Calculated properties

DFT-PBEsol run on MgTi3Cu4 (space group R-3m) finished: cell volume (hexagonal axes, Z = 3) = 339.7 Å³